| Compound | Space group | Case | Theory | Remark | Result |
|---|---|---|---|---|---|
| ZnNaPO4 | P2_1/c | sodium-site magnesium (Mg_Na) | r2SCAN with HSE06 band edges | further charges may be stable | emission FWHM at 300 K for hole capture in charge state 0 0.96 eV |
| delafossite AgAlO2 | R-3m | C on O's site | r2SCAN with HSE06 band edges | - | 300 K emission peak width (FWHM) for capture of a CBM electron by the +1 charge state 0.33 eV |
| SnZnF6 | R-3 | zinc-site lithium (Li_Zn) | r2SCAN with HSE06 band edges | further charges may be stable | 300 K emission peak width (FWHM) for capture of a CBM electron by the 0 charge state 0.85 eV |
| Mo4ThRb4O16 | C2/c | rubidium-site barium (Ba_Rb), Wyckoff position 8f (0.23, 0.25, 0.65) | r2SCAN with HSE06 band edges | further charges may be stable | emission FWHM at 300 K for hole capture in charge state 0 0.77 eV |
| orthorhombic Sb2S3 | - | antimony-site tin (Sn_Sb), 4c position, (x, y, z) = (0.35, 0.25, 0.97) | r2SCAN+rVV10 with HSE06 band edges | further charges may be stable | 300 K emission peak width (FWHM) for capture of a CBM electron by the 0 charge state 0.37 eV |
| ZrF4 | P2_1/c | fluorine-site oxygen (O_F), Wyck. 4e, frac. coords [0.01, 0.04, 0.71] | r2SCAN with HSE06 band edges | - | 300 K emission peak width (FWHM) for capture of a CBM electron by the 0 charge state 0.87 eV |
| Hf3Ni4Bi4 | I-42m | Bi vacancy, site 4e at 0 0 0.27 | r2SCAN with HSE06 band edges | further charges may be stable | emission FWHM at 300 K for hole capture in charge state 0 0.18 eV |
| wurtzite ZnO | P6_3mc | zinc-site cerium (Ce_Zn) | r2SCAN with HSE06 band edges | further charges may be stable | emission FWHM at 300 K for hole capture in charge state +1 0.42 eV |
| PrNaO2 | I4_1/amd | praseodymium-site magnesium (Mg_Pr) | r2SCAN with HSE06 band edges | further charges may be stable | 300 K emission peak width (FWHM) for capture of a CBM electron by the 0 charge state 0.58 eV |
| ZnSr2O3 | Pnma | strontium-site lithium (Li_Sr), 4c position, (x, y, z) = (0.22, 0.25, 0.95) | r2SCAN with HSE06 band edges | further charges may be stable | 300 K emission peak width (FWHM) for capture of a CBM electron by the 0 charge state 0.55 eV |
| Cd4Te3S | Pmn2_1 | sulfur-site fluorine (F_S) | r2SCAN+rVV10 with HSE06 band edges | - | emission FWHM at 300 K for hole capture in charge state -1 0.35 eV |
| YBaKSi2O7 | P2_1/c | silicon-site aluminum (Al_Si), Wyck. 4e, frac. coords [0.33, 0.73, 0.38] | r2SCAN with HSE06 band edges | - | 300 K emission peak width (FWHM) for capture of a CBM electron by the 0 charge state 0.59 eV |
| Cr2GaRbO8 | C2/m | oxygen-site fluorine (F_O), Wyckoff 4i, at 0.32 0 0.88 in direct coordinates | r2SCAN with HSE06 band edges | further charges may be stable | emission FWHM at 300 K for hole capture in charge state 0 0.66 eV |
| olivine-type Ca2SiS4 | - | sulfur monovacancy (V_S), 8d: 0.17, 0.54, 0.27 | r2SCAN with HSE06 band edges | further charges may be stable | 300 K emission peak width (FWHM) for capture of a CBM electron by the +1 charge state 0.60 eV |
| GeTe2O6 | P2_1/c | tellurium-site promethium (Pm_Te) | r2SCAN with HSE06 band edges | further charges may be stable | 300 K emission peak width (FWHM) for capture of a CBM electron by the 0 charge state 0.67 eV |
| double perovskite MoMgSr2O6 | I4/m | oxygen monovacancy (V_O), Wyck. 4e, frac. coords [0, 0, 0.26] | r2SCAN with HSE06 band edges | further charges may be stable | emission FWHM at 300 K for hole capture in charge state +1 0.65 eV |
| Ba7ZrB6O18 | R-3 | barium-site holmium (Ho_Ba), Wyckoff position 3a (0, 0, 0) | r2SCAN with HSE06 band edges | further charges may be stable | emission FWHM at 300 K for hole capture in charge state 0 0.78 eV |
| Sr2MgTeO6 | C2/m | Mg on Te's site | r2SCAN with HSE06 band edges | further charges may be stable | 300 K emission peak width (FWHM) for capture of a CBM electron by the -1 charge state 0.53 eV |
| rutile GeO2 | P4_2/mnm | germanium-site manganese (Mn_Ge) | r2SCAN with HSE06 band edges | - | emission FWHM at 300 K for hole capture in charge state -1 0.70 eV |
| TaLaBa2O6 | P2_1/c | barium monovacancy (V_Ba) | r2SCAN with HSE06 band edges | further charges may be stable | 300 K emission peak width (FWHM) for capture of a CBM electron by the -1 charge state 0.74 eV |
| wolframite-type VInO4 | - | vanadium-site molybdenum (Mo_V) | r2SCAN with HSE06 band edges | further charges may be stable | emission FWHM at 300 K for hole capture in charge state 0 0.46 eV |
| 6H-ZnS | P63mc | interstitial S | r2SCAN with HSE06 band edges | - | emission FWHM at 300 K for hole capture in charge state -2 0.43 eV |
| CaF2 | Fm-3m | S on F's site | r2SCAN with HSE06 band edges | further charges may be stable | emission FWHM at 300 K for hole capture in charge state -1 0.71 eV |
| Rb2Te3 | Pnma | tellurium-site arsenic (As_Te), 4c position, (x, y, z) = (0.38, 0.25, 0.17) | r2SCAN+rVV10 with HSE06 band edges | - | emission FWHM at 300 K for hole capture in charge state -1 0.27 eV |
| CuMg2AlSe4 | I-42m | Sc on Mg's site | r2SCAN with HSE06 band edges | further charges may be stable | emission FWHM at 300 K for hole capture in charge state 0 0.28 eV |
| ZnSrO2 | Pnma | oxygen monovacancy (V_O), 4c position, (x, y, z) = (0.05, 0.25, 0.74) | DFT-HSE06 | further charges may be stable | emission FWHM at 300 K for hole capture in charge state +1 0.65 eV |
| IrSbAs | P2_1/c | arsenic-site selenium (Se_As) | r2SCAN with HSE06 band edges | further charges may be stable | emission FWHM at 300 K for hole capture in charge state -1 0.28 eV |
| C19H20O | Cmc21 | O vacancy | r2SCAN+rVV10 with HSE06 band edges | - | 300 K emission peak width (FWHM) for capture of a CBM electron by the +1 charge state 0.38 eV |
| Mg3(BO3)F3 | P63/m | Si on B's site | r2SCAN with HSE06 band edges | - | emission FWHM at 300 K for hole capture in charge state 0 0.98 eV |
| ZnAgPO4 | P2_1/c | interstitial oxygen (O_i) | r2SCAN with HSE06 band edges | - | emission FWHM at 300 K for hole capture in charge state -1 0.51 eV |
| T-TaYO4 | I4_1/a | antisite tantalum on the yttrium sublattice (Ta_Y) | r2SCAN with HSE06 band edges | further charges may be stable | emission FWHM at 300 K for hole capture in charge state +1 0.62 eV |
| CsAs2Se3 | Pnma | selenium monovacancy (V_Se), 8d: 0.12, 0.51, 0.34 | r2SCAN+rVV10 with HSE06 band edges | further charges may be stable | 300 K emission peak width (FWHM) for capture of a CBM electron by the +1 charge state 0.46 eV |